compound & symmetry & theory & result \\
\hline
TiOCl (titanium(III) oxychloride) & Pmmn, orthorhombic & r²SCAN+U+rVV10 & m$_h$* along a 2.0 m₀; m$_h$* (∥ b) 6.6 m₀; hole effective mass along c 23 m₀ \\
CoCN$_2$ (cobalt carbodiimide) & P6$_3$/mmc, hexagonal & r2SCAN & effective mass of holes in the a–b plane 4.0 m₀; hole effective mass along c 1.0 m₀ \\
MgHf$_2$O$_5$ & Cmcm, orthorhombic & r2SCAN & hole effective mass along c 0.49 m₀; m$_h$* (∥ b) 5.0 m₀; m$_h$* along a 13 m₀ \\
BiPdCl$_6$ & C2/m, monoclinic & r²SCAN+rVV10 & m* of holes at 12° from the normal to (001) 0.60 m₀; m$_h$* (∥ b) 0.84 m₀ \\